Computed values

At the HSE06 level, NiAs-type niobium(II) sulfide shows a conventional cell volume of 60.96 Å³ and a number of atoms in the cell of 4.

According to rev-vdW-DF2, Po$_{2}$Bi$_{2}$S in #166 has a cell volume V (hexagonal axes) of 493.2 Å³ and a number of atoms in the cell of 15.

At the HSE06 level, Ba$_{2}$Ni$_{3}$ in #164 shows a cell volume V (Z = 1) of 139.7 Å³ and a volume per atom of 27.93 Å³.

At the SevenNet-0 (machine-learned potential) level, InAlO$_{3}$ in #12 shows a cell volume (Z = 4) of 227.0 Å³.